formula; space group; functional; result
Sn3GePb10; R3m; DFT-LDA; "unit-cell volume (hexagonal axes) 1589 Å³; number of formula units Z 3"
CO2-III; -; r2SCAN+D3(BJ)-ATM; "unit-cell volume (12 atoms) 168.4 Å³; volume per atom 14.04 Å³"
ZnThTeO6; P312; HSE06 hybrid DFT; "unit-cell volume 118.0 Å³; number of formula units Z 1"
Zn2SSe; R3m; DFT-LDA; "unit-cell volume (hexagonal axes) 242.7 Å³; number of formula units Z 3"
GaAl3PAs3; Pmm2; r2SCAN-L; "unit-cell volume 177.4 Å³; number of atoms in the cell 8"
LiLaO2; R-3m; WC; unit-cell volume (hexagonal axes, Z = 3) 214.0 Å³
HfNbO4; P-4m2; DFT (PBEsol); "unit-cell volume (6 atoms) 63.22 Å³; volume per atom 10.54 Å³"
Rb3K3Cd6AsP5; P31m; r2SCAN meta-GGA; unit-cell volume (Z = 1) 526.3 Å³